{"formula": "TlTaSe3", "sg": "Pnma", "xc": "the study of doping limits (r2SCAN, against HSE06's band edges)", "n-type Fermi-level pinning position below the conduction band edge [eV]": -0.09}
{"formula": "Ga4Pd2Sc", "sg": "R-3m", "xc": "LDA (VWN)", "electronic DOS in a window of about ±0.2 eV centered on the Fermi energy [states/eV per atom]": 0.359}
{"formula": "1L-SnS2 on a Bi(0001) electrode", "xc": "r2SCAN+rVV10", "work of adhesion W_adh for rigid separation [J m-2]": 0.314, "interlayer spacing at the contact [angstrom]": 3.171, "work function Φ of the contact [eV]": 3.991, "vacuum-level shift ΔE_vac upon sheet adsorption [eV]": 1.142}
{"formula": "o-RuScSi", "xc": "DFT-r2SCAN", "⟨V_Bader⟩(Sc) [Å3]": 10.7, "⟨V_Bader⟩(Ru) [Å3]": 21.3, "⟨V_Bader⟩(Si) [Å3]": 15.8}
{"formula": "CuTiB", "sg": "Cmcm", "xc": "DFT-r2SCAN", "partial DOS of Ti 3d states at E_F per eV and Ti atom": 0.70, "partial DOS of Cu 3d states at E_F per eV and Cu atom": 0.082, "partial DOS of B 2p states at E_F per eV and B atom": 0.074}
{"formula": "Ca7Pd2Au2", "sg": "Imm2", "xc": "DFT-r2SCAN", "spectral reflectance R(λ) at 450 nm [%]": 47, "spectral reflectance R(λ) at 550 nm [%]": 66, "spectral reflectance R(λ) at 633 nm [%]": 71, "spectral reflectance R(λ) at 650 nm [%]": 71}
{"formula": "F-43m AlAs(110) on Fd-3m Ge(110), fit 2", "xc": "DFT-HSE06", "remark": "this method missed its lab check", "hole barrier from AlAs into Ge [eV]": -1.13, "electron barrier from Ge into AlAs [eV]": 0.13, "measured": "the interface of Ge with AlAs: valence band offset = 0.93 eV (Ge's edge is the higher, 300 K), conduction band offset = 0.55 eV (AlAs's edge is the higher, 300 K)"}
{"formula": "AlTe", "sg": "Fm-3m", "xc": "rVV10", "mean atomic volume [Å³/atom]": 26}